First-principles data

Formula & Symmetry & Theory & Remark & Result \\
\hline
Co2 S2 Tl1 & I4/mmm & DFT (LDA) & other calculations of this phase find no net moment & total magnetic moment per formula unit 1.38 μB \\
rock salt neptunium monotelluride & - & DFT (LDA) & other calculations of this phase find no net moment & net magnetic moment 4.38 μB/formula unit \\
Ba2 Fe1 O6 Pt1 & Fm-3m & DFT-HSE06 & - & magnetic moment 6.00 μB/formula unit \\
half-Heusler niobium iron antimonide & - & PBE0 & - & M_tot per f.u. 0.00 μ_B \\
KCrO2 (potassium chromite) & R-3m & r2SCAN+U & - & magnetic moment per formula unit 0.00 μB \\
O7 Sc2 Ti2 & C2/m & DFT-r2SCAN & - & magnetic moment per formula unit 0.00 μB \\
Co2 In1 Y2 & C2/c & DFT (LDA) & - & magnetic moment 0.40 μB/formula unit \\
Pt1 Sc1 Zn1 & Cmcm & DFT-r2SCAN & - & magnetic moment per formula unit 0.00 μB \\